Calculated properties

ordered Sn0.4Ge0.2Si0.4 in C2/m, (001) slab, 11.5 Å layer with hydrogen surface passivation; PBEsol; slab thickness between the outermost non-H nuclei 10.35 Å; minimum interatomic distance excluding H atoms 2.357 Å